Computed values

According to r2SCAN, ScIn(PO4)2 in I-4m2 (remark: signs depend on the cell's orientation) has a linear electrooptic coefficient r51 (ionic term) of -1.41 pm/V and a linear electrooptic coefficient r13 (ionic term) of -0.66 pm/V. At the r2SCAN level, a (11-20) slab of La3FeAl3Ge2 (lanthanum iron aluminum germanide) in P-62m (Al termination above 2 La) shows a vacuum work function of 2.29 eV. At the r2SCAN level, intermetallic LiAu7(112) surface in I4/mmm shows a vacuum work function of 4.68 eV. At the r2SCAN level, MoCr2B4 in Immm shows an average Mo Bader charge of 1.05 e, an average Cr Bader charge of 0.91 e and an average B Bader charge of -0.72 e. According to SevenNet-l3i5 (machine-learned potential), Ba2Sc2Si2O in I4/mmm has a lowest optical phonon frequency at Γ (imaginary shown as negative) of -85.16 1/cm. At the SG4 level, intermetallic TaAl2Cu in P4/mmm shows an average volume per atom of 14.6 Å^3/atom. According to r2SCAN+rVV10, Li2TaBiO6 (lithium tantalum bismuth oxide) in R3 has a ΔH_f of -2.17 eV atom⁻¹. At the r2SCAN level, Ba2La2O5 (barium lanthanum oxide) in C2/m (on the lattice of Ba2Y2O5) shows a lowest optical phonon frequency at Γ (imaginary shown as negative) of 86.82 1/cm.